{"formula": "In2N2Ti3Zr", "sg": "No. 156", "xc": "r²SCAN", "unit cell volume [Å³]": 121.0, "number of formula units Z": 1}
{"formula": "Ge3Si", "sg": "No. 187", "xc": "MACE-MPA-0 (machine-learned potential)", "unit cell volume (8 atoms) [Å³]": 181.7}
{"formula": "RhTeV", "sg": "No. 216", "xc": "r²SCAN", "cell volume V (12 atoms) [Å³]": 232.2}
{"formula": "Ca2SrTe3", "sg": "No. 164", "xc": "GGA-PBEsol", "volume of the unit cell [Å³]": 197.1, "number of atoms in the cell": 6}